Formula & Space group & Functional & Result \\
\hline
BaLu2Se4 & Fd-3m & MS0 & volume of the unit cell (56 atoms) 1823 Å³; volume per atom 32.55 Å³ \\
C2Li2ScY & R3m & HSEsol & volume of the unit cell (hexagonal axes, Z = 3) 242.8 Å³ \\
CoGaHf & P-62m & PET-OMat-S (machine-learned potential) & conventional cell volume 137.3 Å³; number of formula units Z 3; volume per atom 15.26 Å³ \\
Cu4PtSr & P-6m2 & r2SCAN & unit cell volume (6 atoms) 98.27 Å³ \\
FK2O2Ru & P-3m1 & BEEF-vdW & unit-cell volume (6 atoms) 89.50 Å³ \\
Mg3InN3 & P4/mmm & HISS & volume of the unit cell (Z = 1) 87.36 Å³; volume per atom 12.48 Å³ \\
CsPrSe4Ti & P21/m & r²SCAN+rVV10 & cell volume V (Z = 2) 449.5 Å³ \\
CoIrNb & P63/mmc & SevenNet-0 (machine-learned potential) & cell volume V 85.03 Å³; number of formula units Z 2 \\